DFT results

When CoCuSi₄ (R3̄m, No. 166) is calculated with MACE-MPA-0 (machine-learned potential), the unit cell volume (hexagonal axes) is 248.6 Å³ and the number of atoms in the cell is 18.
We ran DFT-r2SCAN on YRuGa₃ (Pm3̄m, No. 221) and found that its conventional cell volume is 260.9 Å³ and its number of formula units Z is 3.
When LuTi₃C₃ (Cc, No. 9) is calculated with DFT-PBEsol, the cell volume (Z = 4) is 346.5 Å³ and the volume per atom is 12.37 Å³.
We ran DFT-PBEsol on GaAl₅N₅As (Cm, No. 8) and found that its unit cell volume is 293.7 Å³, its number of formula units Z is 2 and its volume per atom is 12.24 Å³.
When Au₄AgGa (Cmmm, No. 65) is calculated with DFT-PBEsol, the unit-cell volume (Z = 2) is 201.1 Å³.
When Ag₈BeAl₇O₁₆ (R3̄m, No. 166) is calculated with DFT-r2SCAN, the volume of the unit cell (hexagonal axes) is 1039 Å³ and the number of formula units Z is 3.
We ran PBE0 on RbZnTiOF₅ (Imma, No. 74) and found that its conventional cell volume (36 atoms) is 551.2 Å³.
When CuNiO₂ (P4/mmm, No. 123) is calculated with MACE-MPA-0 (machine-learned potential), the unit cell volume is 37.84 Å³, the number of formula units Z is 1 and the volume per atom is 9.461 Å³.
We ran AM05 on SbAs (R3m) and found that its unit-cell volume (hexagonal axes, 6 atoms) is 155.9 Å³ and its volume per atom is 25.99 Å³.
When LiGeSeS (C2/m, No. 12) is calculated with r2SCAN+D4, the unit-cell volume (Z = 4) is 390.9 Å³ and the volume per atom is 24.43 Å³.
We ran DFT-r2SCAN on KInSe (Cmcm, No. 63) and found that its cell volume (Z = 4) is 378.8 Å³ and its volume per atom is 31.57 Å³.
We ran DFT-r2SCAN on Ca₂Mg₃Ga (R3̄m, No. 166) and found that its cell volume (hexagonal axes, Z = 3) is 462.8 Å³.